Computed values

Task: estimate the r2SCAN meta-GGA result for Ca5Pt4Au (P4/mmm, no. 123).
Answer: E_hull 34 meV/atom, cohesive energy 4.58 eV/atom, Fermi-level density of states 0.19 per eV per atom, unrenormalised electronic heat capacity coefficient 4.5 mJ/(mol K²), mass per unit volume 9.15 g/cc and ΔHf (incl. SOC) -0.864 eV/atom

Q: What does r2SCAN meta-GGA give for Li2CuUSe4 (P2/m, no. 10)?
A: The E_hull is 76 meV/atom, the cohesive energy is 3.95 eV/atom, the Fermi-level density of states is 0.34 per eV per atom, the unrenormalised electronic heat capacity coefficient is 6.40 mJ/(mol K²), the mass per unit volume is 6.19 g/cc and the ΔHf (incl. SOC) is -1.139 eV/atom.